| Compound | Space group | System | Method | Result |
|---|---|---|---|---|
| Fr2NaInCl6 | Fm-3m | - | r²SCAN+rVV10 | volume per atom 29 Å^3/atom |
| Ni5GeSb | P4/mmm | - | r²SCAN | perceptual lightness L* 82; colour parameter a* 1; b* 10; chroma (C*ab) 11 |
| Ra2ScPuO6 | Fm-3m | - | r²SCAN | distance to the convex hull 0.0 meV atom⁻¹; atomisation energy per atom 6.03 eV atom⁻¹; ρ_calc 8.88 g/cm^3; ΔHf (incl. SOC) -3.348 eV atom⁻¹ |
| nickel monoaluminide (110)/lanthanum hexaboride (111) (calcium hexaboride structure) stack | - | - | r²SCAN+rVV10 | work of interfacial separation per unit area 1.76 J m⁻²; Wad (capped at 2γ_metal) 1.76 J m⁻²; contact angle 97 degrees; interfacial distance 1.85 Å |
| CsNpVCl6 | P312 | - | r²SCAN+U+rVV10 | conduction-band density-of-states effective mass 19 mₑ; conduction band effective density of states Nc at 300 K 2e+21 per cm³; energy distance to the next-lowest conduction band with the same spin orientation 0.13 eV; hole DOS mass mdh 20 mₑ; effective density of states in the valence band at 300 K 2.3e+21 per cm³; spacing between the uppermost valence band and the next one of like spin 0.11 eV |
| C11H14O4 | P21 | - | r²SCAN+rVV10 | minimum H–O interatomic distance 0.98 Å; minimum C–H interatomic distance 1.08 Å; nearest-neighbour spacing d(C–C) 1.39 Å; minimum C–O interatomic distance 1.41 Å |
| C12H20CuN12Na2O18 | P-1 | - | r²SCAN+rVV10 | hole effective mass at 13° from the a axis 37 mₑ |
| Ir2NiCu2Al5 | Cm | on the lattice of Co2NiCu2Al5 | vdW-DF2 | density of electronic states g(E) within roughly 0.2 eV on either side of the Fermi level 0.354 states/eV per atom |
| GaTe | R3m | at 300 K | r²SCAN+rVV10 | intragrain lattice thermal conductivity along a for a grain size of 100 nm 8.1 W m⁻¹ K⁻¹; grain-interior phonon thermal conductivity parallel to b at 100 nm grain size 8.1 W m⁻¹ K⁻¹; intragranular κ_lat along the c axis (grain size 100 nm) 0.71 W m⁻¹ K⁻¹ |
| Sr3MgAl | Cmcm | - | r²SCAN | heat of formation -0.1 eV atom⁻¹ |
| Ba3Sc4O9 | R-3 | - | r²SCAN | αV/3 at 100 K 5.7 ppm/°C; αV/3 at 200 K 9.0 ppm/°C; αV/3 at 300 K 10.4 ppm/°C; αV/3 at 400 K 11.2 ppm/°C; αV/3 at 500 K 11.5 ppm/°C; αV/3 at 700 K 11.9 ppm/°C |
| Si | - | point defect Na_{Si} | r²SCAN with HSE06 band edges | ZPL energy for electron capture by the +1 charge state 0.67 eV; relaxation energy E_rel (electron capture, initial charge +1) 0.05 eV; luminescence band maximum for radiative capture of an electron by the defect with charge +1 0.61 eV; free-to-bound emission linewidth at 300 K (electron capture in charge state +1) 0.12 eV |